Simulation summary

Calculations on LaRuGe3 [#107] with r²SCAN yield a cell volume of 199.4 Å³, a number of atoms in the cell of 10 and a volume per atom of 19.94 Å³.
With r²SCAN+rVV10, we obtain for BaPb4Cl10 [#166] a volume of the conventional unit cell (hexagonal axes, Z = 3) of 1300 Å³.
With GGA-PBE, we obtain for SrAg2ZrTe4 [#35] a unit-cell volume of 525.1 Å³ and a number of formula units Z of 2.
With GGA-PBEsol, we obtain for WCoGe [#189] a unit-cell volume of 118.7 Å³ and a number of atoms in the cell of 9.
With SevenNet-l3i5 (machine-learned potential), we obtain for ErOCl [P4/nmm] a volume of the unit cell (Z = 2) of 99.64 Å³ and a volume per atom of 16.61 Å³.
Calculations on Ac2FePdO6 [C2/m] with r²SCAN yield a unit cell volume (20 atoms) of 260.6 Å³.
Calculations on Zr2AlGe [#38] with r²SCAN yield a unit cell volume (Z = 2) of 153.7 Å³.
Calculations on CaN6 [#70] with SevenNet-0 (machine-learned potential) yield a unit-cell volume of 767.4 Å³, a number of formula units Z of 8 and a volume per atom of 13.70 Å³.
With PET-OMAD-S (machine-learned potential), we obtain for ordered Al0.5In0.25Ga0.25Te [#23] a unit-cell volume of 437.6 Å³, a number of atoms in the cell of 16 and a volume per atom of 27.35 Å³.
With GGA-PBEsol, we obtain for Mg5La2Sc [#139] a unit-cell volume of 413.8 Å³ and a number of atoms in the cell of 16.
With EAM (force field), we obtain for Ta2W [Fmmm] a conventional cell volume (12 atoms) of 205.9 Å³ and a volume per atom of 17.16 Å³.
Calculations on TlPb2Cl7 [#12] with r²SCAN+rVV10 yield a unit cell volume of 542.8 Å³ and a number of atoms in the cell of 20.
Calculations on Cu4WO5 [#79] with r²SCAN yield a cell volume V (Z = 2) of 260.0 Å³.
With r²SCAN+rVV10, we obtain for Zn2In2Te5 [C2] a unit cell volume of 581.8 Å³ and a number of atoms in the cell of 18.
With GGA-PBEsol, we obtain for wurtzite HgSe a volume of the unit cell (4 atoms) of 116.2 Å³.
Calculations on Na2InGaTe4 [#121] with r²SCAN+rVV10 yield a unit cell volume of 473.9 Å³ and a number of formula units Z of 2.